Lu$_{3}$Ni$_{6}$Si$_{2}$ (Im$\bar{3}$m) by DFT (r2SCAN) => square root of the per-axis mean-square displacement (MSD) of Lu at 0 K 0.031 Å, square root of the per-axis mean-square displacement (MSD) of Ni at 0 K 0.041 Å, square root of the per-axis mean-square displacement (MSD) of Si at 0 K 0.048 Å
Tl$_{2}$MnSnTe$_{4}$ (I$\bar{4}$2m), neutral tellurium on the tin site, 32-atom supercell, referenced to the pure elements by DFT (LDA) (remark: not the ground state; doubtful: it includes the strain energy of another functional's geometry) => E$_{f}$ 1.3 eV
SrMgRh$_{4}$ (F$\bar{4}$3m), neutral vacant strontium site, 24-atom supercell by DFT (r2SCAN) => mean radial displacement of the defect's first coordination shell (positive outward) -0.196 Å, largest displacement of a host atom 0.384 Å
Au$_{4}$WO$_{5}$ (I$\bar{4}$) by r2SCAN+U => formation energy from the elements -0.8 eV/atom
SrTi$_{2}$C$_{2}$ (I4/mmm) by hybrid DFT (HSE06) => cell volume per atom 17 Å^3/atom
BaTi$_{2}$O$_{5}$ (barium dititanate) (Pnma), (010) surface plane, outermost layer BaTi$_{2}$O$_{5}$, subsurface BaTi$_{2}$O$_{5}$, from the bulk band edges by DFT (r2SCAN) => valence band maximum below the vacuum level 5.9 eV
fcc platinum, vacancy-mediated vanadium diffusion on the platinum sublattice by DFT (r2SCAN) (remark: In r2SCAN the guest polarises the host, so that the supercell has 14 Bohr magnetons at the lowest form, and 4 at the saddle) => migration barrier in all three dimensions 1.58 eV, highest solute-jump saddle-point energy E$_{sp}$ 1.58 eV, diffusion activation energy 2.07 eV, single-vacancy formation energy 0.58 eV, impurity-vacancy binding energy (positive for attraction) 0.09 eV
TmTa$_{2}$Fe$_{9}$ (R$\bar{3}$m) by DFT (r2SCAN) => shear modulus 97 GPa, modulus of elasticity 245 GPa
MgCdSc$_{4}$O$_{2}$ (R$\bar{3}$m), 1/1 superlattice by AM05 => calculated energy band gap 0.0 eV
Y6Rh5Zn (Immm) by DFT (r2SCAN) => shear modulus 37.8 GPa, modulus of elasticity 101 GPa, Poisson ratio 0.34, density 7.58 g cm⁻³, bulk modulus 106 GPa, universal elastic anisotropy index 0.01
Zr2Ru (I4/mmm) by DFT (r2SCAN) => bare conduction-electron plasma energy E$_{p}$ 4.52 eV, minimum unscreened ħω_p over polarizations 3.12 eV, lowest bulk plasmon energy 13.06 eV, solar energy absorption of an opaque layer 42 %, luminous transmittance of a 10 nm thick film 16 %, width of the hyperbolic region 0.00 eV
CoPtZn$_{2}$ (Fm$\bar{3}$m) by DFT (r2SCAN) => nearest-neighbour Co–Zn distance 2.58 Å, nearest-neighbour Pt–Zn distance 2.58 Å
Ag$_{3}$(SeO$_{4}$)F (P$\bar{4}$3m) by DFT (r2SCAN) => Fröhlich polaron constant α of conduction electrons 1.73, electron polaron binding energy 60 meV, polaronic electron mass 0.47 m_e, hole–LO-phonon Fröhlich coupling α$_{h}$ 3.88, stabilisation energy of the hole polaron 140 meV, polaron-renormalised hole mass 4.2 m_e
PdTeSe$_{3}$ (P$\bar{1}$) by r2SCAN+rVV10 => average Pd Bader charge 0.25 e, average Te Bader charge 0.38 e, average Se Bader charge -0.21 e
W2MoTe4Se2 (P-6m2) by r2SCAN+rVV10 => nearest-neighbour Mo–Se distance 2.56 Å, nearest-neighbour W–Te distance 2.71 Å
wurtzite-stannite Cu$_{2}$MnGeS$_{4}$ by DFT (r2SCAN) => magnetization M 0.0 μB/atom
Nb2MoB6 (P6/mmm) by DFT (r2SCAN) => imaginary dielectric function ε$_{2}$ (interband only) at 0.5 eV 247, imaginary dielectric function ε$_{2}$ (interband only) at 0.75 eV 68, imaginary dielectric function ε$_{2}$ (interband only) at 1 eV 34, imaginary dielectric function ε$_{2}$ (interband only) at 1.25 eV 24, imaginary dielectric function ε$_{2}$ (interband only) at 1.5 eV 20, imaginary dielectric function ε$_{2}$ (interband only) at 2 eV 23
GdZnGa (P6$_{3}$/mmc) by DFT (r2SCAN) => density 7.92 g cm⁻³, decomposition energy (negative if stable) 19 meV per atom, energy of cohesion 3.39 eV/atom, DOS at the Fermi level 0.52 per eV per atom
α-quartz silica, beryllium hopping between interstitial positions, 2+ charge state by hybrid DFT (HSE06) => ΔE$_{m}$ ([0 0 1] direction) 0.50 eV
CaLa$_{2}$PtAl$_{3}$Ge$_{2}$ (Amm2) by DFT (r2SCAN) => Bader volume averaged over Ca sites 13.7 Å³, Bader volume averaged over La sites 22.2 Å³, Bader volume averaged over Pt sites 36.2 Å³, Bader volume averaged over Al sites 14.1 Å³, Bader volume averaged over Ge sites 30.5 Å³
Nd$_{10}$S$_{19}$ (P4$_{2}$/n), hydrogen interstitial, growth conditions giving the lowest defect formation energy by r2SCAN with HSE06 band edges (remark: further charges may be stable) => ΔH$_{f}$ (E$_{F}$ = E$_{VBM}$ + E$_{g}$/2) 1.12 eV
GaPV$_{2}$O$_{8}$ (C2/m) by DFT (r2SCAN) => magnetization M 0.2 μB/atom
Ru$_{3}$Rh$_{2}$Pt (P3m1) by DFT-PBEsol (remark: without LO-TO splitting) => highest Γ-point phonon frequency 239 cm^-1
BaLa2MnS5 (I4/mcm), (112) surface, ending in half a plane of Mn2S2 over S, from the bulk band edges by hybrid DFT (HSE06) => conduction band minimum below the vacuum level 3.5 eV
TlCu$_{2}$O$_{2}$(SeO$_{4}$)$_{2}$ (C2/m) by DFT (r2SCAN) => total spin mag. moment incl. SO coupling 1.00 μB per formula unit
Ho$_{3}$GaTe$_{2}$ (Immm) by r2SCAN+rVV10 => shear modulus 38 GPa, modulus of elasticity 96 GPa
K2TcF6 (P-3m1) by DFT (r2SCAN) => root mean square atomic displacement (K, ∥ c, 298 K) 0.144 Å, rms thermal displacement of K atoms normal to the c axis at 298 K 0.136 Å, root mean square atomic displacement (Tc, ∥ c, 298 K) 0.112 Å, rms thermal displacement of Tc atoms normal to the c axis at 298 K 0.096 Å, root mean square atomic displacement (F, ∥ c, 298 K) 0.151 Å, rms thermal displacement of F atoms normal to the c axis at 298 K 0.148 Å
Y$_{2}$WO$_{6}$ (yttrium oxytungstate) (P4$_{2}$/mnm) by DFT (r2SCAN) => m$_{e}$* 2.10 m_e
BeSn$_{2}$N$_{2}$ (Pm) by r2SCAN+rVV10 => density 6.44 g cm⁻³, decomposition energy (negative if stable) 51 meV per atom, energy of cohesion 4.46 eV/atom, DOS at the Fermi level 0.09 per eV per atom
Rb$_{3}$RhH$_{6}$ (Fm$\bar{3}$m) by HSE06+BSE => n(589 nm) with excitonic effects 1.999
C6H14Mo2N2O8S4Zn (P21) by r2SCAN+rVV10 => nearest-neighbour Zn–O distance 2.01 Å, nearest-neighbour Mo–S distance 2.32 Å
CuBSe$_{2}$ (Pna2$_{1}$), arsenic atom occupying a selenium lattice site, crystallographic site 4a located at 0.11, 0.14, 0.61 by r2SCAN with HSE06 band edges => number of unpaired electrons in the 0 charge state 1, number of unpaired electrons in the -1 charge state 0.00